DFT results

ZnTi(SO4)3 (R3c, #161) by r²SCAN → largest shear thickness coupling k2 0.8 %, largest clamped film e31f 0.27 C/m², largest harvesting figure 0.65 GPa
Pd2VSe4 (C2/m, #12) by r²SCAN → field gradient Vzz (V) 3.38 ×10²¹ V/m², field gradient's asymmetry (V) 0.84, quadrupole coupling size (V) 4.25 MHz, highest NQR line (V) 0.841 MHz
YPdAl5 (P4/mmm, #123) by r²SCAN → elastic constant C33 201.5 GPa, elastic constant C44 61.67 GPa, Poisson's ratio (Hill average) 0.215, longitudinal speed of sound in a polycrystal 6.587 km/s, transverse speed of sound in a polycrystal 3.967 km/s, elastic Debye temperature 496.5 K
thorium triselenide (P21/m, #11) by r²SCAN+rVV10 → mean electron effective mass 0.48 m_e
C6H4BrNO2 (P21/c, #14) by r²SCAN+rVV10 → nearest neighbours (H–O) 1.02 Å, nearest neighbours (C–H) 1.08 Å, nearest neighbours (C–O) 1.22 Å, nearest neighbours (C–N) 1.33 Å, nearest neighbours (C–C) 1.38 Å, nearest neighbours (C–Br) 1.89 Å
Ca2Ge3O8 (C2/m, #12), interstitial O (O_{i}) by r²SCAN with HSE06 band edges → transition level above valence band (+2/+1) 0.65 eV, transition level below conduction band (+2/+1) 4.41 eV, transition level above valence band (+1/0) 1.43 eV, transition level below conduction band (+1/0) 3.63 eV, transition level above valence band (0/-2) 3.51 eV, transition level below conduction band (0/-2) 1.55 eV
barium tetraphosphate (P-1, #2) by r²SCAN → rms displacement along one axis at 298 K (Ba) 0.106 Å, rms displacement along one axis at 298 K (P) 0.091 Å, rms displacement along one axis at 298 K (O) 0.125 Å
iron diboride (Pnma, #62), element: Fe by r²SCAN → range of the isomer shifts of ⁵⁷Fe's sites 0.00 mm/s, quadrupole splitting of ⁵⁷Fe 0.29 mm/s
Co2NiPtB4 (Cm, #8) by rVV10 (remark: doubtful: it includes the strain energy of another functional's geometry) → formation energy -0.10 eV/atom
scandium nickel borocarbide, (100)-oriented slab, thickness ≈ 8 Å, indices referred to the ordered cell, Cu substituted for the outermost Ni by PBEsol → net magnetic moment 0.03 μB/atom
Ba2Sr2BeO5 (P-1) by r²SCAN → density 5.48 g/cm³, energy above competing phases 47 meV/atom, cohesive energy 5.44 eV/atom
TiNiAl4 (Amm2, #38) by LDA → formation energy -0.40 eV/atom
Rb2CdF2I2 (I4/mmm, #139), -1% biaxial strain parallel to (001) by HSE06 → calculated band gap 3.64 eV
CaAl2Si6O16 (P1), neutral O vacancy by r²SCAN → change of the net moment by a vacancy 0.00 μB
Sc2MnRu3 (P-3m1, #164) by rVV10+SOC → calculated band gap 0.00 eV
Zn3AsI3 (Pm, #6) by MS-PBEl (remark: doubtful: it includes the strain energy of another functional's geometry) → formation energy -0.41 eV/atom
YPdAl2 (Cmcm, #63) by r²SCAN → elastic constant (C11) 179 GPa, elastic constant (C12) 78.1 GPa, elastic constant (C13) 93.4 GPa, elastic constant (C22) 130 GPa, elastic constant (C23) 43.3 GPa, elastic constant (C33) 150 GPa
Ti3S5Te (P31m), on the lattice of Hf3S5Te by PBEsol+DMFT → largest lasting moment of a d shell in the paramagnet 0.000 μB, largest instantaneous moment of a d shell 1.430 μB
La3Rh6Bi5 (Pmmn) by r²SCAN → states at the Fermi level per eV per atom of its element (La 5d) 0.50, states at the Fermi level per eV per atom of its element (La 4f) 0.090, states at the Fermi level per eV per atom of its element (Rh 4d) 0.65, states at the Fermi level per eV per atom of its element (Bi 6s) 0.023, states at the Fermi level per eV per atom of its element (Bi 6p) 0.33
a-TaTiZrOx (Ta:Ti:Zr = 73:19:8) by r²SCAN+rVV10 (remark: a learned potential made the glass; this method failed its lab check; its conductivities tend to be low) → Allen-Feldman thermal conductivity at 300 K 0.716 W/(m K), thermal diffusivity at 300 K 0.315 mm²/s
a-Si-Zr-Al-O-N (cation ratio Si:Zr:Al = 79:16:5, N/(N+O) = 0.46) by r²SCAN+rVV10 (remark: a learned potential made the glass) → harmonic heat capacity (500 K) 0.829 J/(g K), harmonic heat capacity (600 K) 0.883 J/(g K)
CaCrTi(PO4)3 (R3c, #161), at a temperature of 300 K by r²SCAN+U → lattice thermal conductivity 1.9 W/(m K), isotopically pure lattice thermal conductivity 1.9 W/(m K), lattice thermal conductivity in 100 nm grains 1.8 W/(m K), lattice thermal diffusivity 0.90 mm²/s, isochoric heat capacity 2.13 MJ/(m³ K), heat capacity weighted anharmonic linewidth percent of frequency 3.8
TaTc (Pm-3m, #221), (221) surface plane by r²SCAN → work function 4.06 eV
CaIr3B2 (P6/mmm, #191) by r²SCAN → resistivity times mean free path along worst axis 21.9 ×10⁻¹⁶ Ω m²
ZrNiCu2 (C2/m, #12) by r²SCAN → formation energy -0.21 eV/atom
1L-antimonene/1L-MoS2 by r²SCAN+rVV10 → binding energy 13.91 meV/Å², spacing 3.583 Å, interface dipole -0.08 eV
CaLa4Y15 (P4/mmm) by r²SCAN → net magnetic moment 0.00 μB/atom
SrFePtP2 (I-4m2, #119) by r²SCAN → lowest optical phonon at the zone centre (negative if imaginary) 89.69 cm⁻¹
CaScNi2Al4 (Amm2, #38) by PBEsol → lowest optical phonon at the zone centre (negative if imaginary) 145.5 cm⁻¹, electron-phonon coupling constant λ 0.310, electrons' mean free path at 300 K 6.749 nm
iron indium sulfide (I-42m, #121) by r²SCAN+rVV10 shifted to the HSE06 gap → calculated onset above band gap 0.43 eV, onset of direct absorption at 10 per μm 3.08 eV, direct absorption at 589 nm 0.00 per μm, efficiency of an ideal solar cell 0.5 μm thick by direct absorption 10.6 %
Sr2Zn2O2SeS (P3m1), O vacancy, site 1c at 2/3 1/3 0.94 by r²SCAN with HSE06 band edges (remark: further charges may be stable) → emission width at 300 K (hole capture at charge 0) 0.47 eV
Rb3YbV2O8 (P-3m1, #164) by r²SCAN → electrons per atom (filled shells, V 3d) 3.0, band centre from the valence band top (filled shells, V 3d) -3.09 eV, electrons per atom (filled shells, O 2p) 4.9, band centre from the valence band top (filled shells, O 2p) -2.02 eV